r²SCAN predicts that the (100) surface of CaSc2O4 [Pnma] (ending in Ca over O) has a calculated E$_{g}$,surf of 3.55 eV.

r²SCAN predicts that La$_{5}$CoGa [#15] has a g(E$_{F}$) of 0.83 per eV per atom.

GGA-PBEsol gives Ag$_{2}$AlTlS$_{4}$ [#82] an electron band mass of 0.10 m_e.

r²SCAN+rVV10 predicts that MgMoPoO$_{6}$ [#18] has an enthalpy of formation of -2.04 eV per atom.

r²SCAN predicts that Sc$_{4}$ZrRu [#123] has an absorptive part of the interband relative permittivity at 0.5 eV of 75, an absorptive part of the interband relative permittivity at 0.75 eV of 46, an absorptive part of the interband relative permittivity at 1 eV of 36, an absorptive part of the interband relative permittivity at 1.25 eV of 32, an absorptive part of the interband relative permittivity at 1.5 eV of 23 and an absorptive part of the interband relative permittivity at 2 eV of 13.

r²SCAN+U, with HSE06's ε∞ gives CoMnV$_{4}$O$_{12}$ [#5] a highest zone-centre phonon wavenumber with the longitudinal-optical (LO) correction of 1024 cm⁻¹ and a static birefringence of 0.571.

r²SCAN predicts that SrMg$_{2}$Ir$_{2}$ [#139] has a G-modulus of 35.0 GPa, a Young's modulus (Y) of 91.9 GPa, a Poisson's ratio of 0.31, a mass per unit volume of 8.18 g/cm^3, a bulk modulus of 80.1 GPa and a universal elastic anisotropy index of 0.26.

r²SCAN with spin–orbit coupling gives K2ZrAs2S6 [P-3] a spin splitting of the valence band of 0.00 meV, a valence-band spin-splitting coefficient α of 0.00 eV Å, a spin-splitting energy ΔE (CB) of 0.00 meV and a CB spin-splitting coefficient α of 0.00 eV Å.

HSE gives TlCuHfSe$_{3}$ [#63] a calculated E$_{gap}$ of 1.27 eV.

HSE gives a Mg-on-Ga antisite in CuMg$_{2}$GaS$_{4}$ [#121] (remark: further charges may be stable) an E(1-/0) - E$_{VBM}$ of 0.50 eV and an E$_{CBM}$ - E(1-/0) of 2.46 eV.

r²SCAN+rVV10 gives Sr$_{4}$PbCl$_{10}$ [#87] an average QTAIM charge of Sr of 1.65 e, an average QTAIM charge of Pb of 1.39 e and an average QTAIM charge of Cl of -0.80 e.

r²SCAN+D3(BJ) gives Au2Bi2O2SSe [P4mm] a lowest zone-centre optic mode frequency (negative when imaginary) of -119.7 cm⁻¹.

r²SCAN predicts that Y$_{4}$GeS$_{3}$ [#166] has an enthalpy of formation of -1.98 eV per atom.

r²SCAN+rVV10 gives Tl$_{3}$La$_{2}$ScSe$_{6}$ [#12] an enthalpy of formation of -1.56 eV per atom.

r²SCAN+rVV10 gives BiIn$_{3}$Te$_{2}$ (001) [#139] (outermost layer Te, subsurface In) an outward shift δz of outer Te atoms with respect to mid-slab of 0.16 angstrom.

HISS gives a Ni-on-Au substitution in Y$_{2}$Rh$_{3}$Au [#166] (1 in 4) an electronic DOS in a window of about ±0.4 eV centered on the Fermi energy of 0.588 states/eV per atom.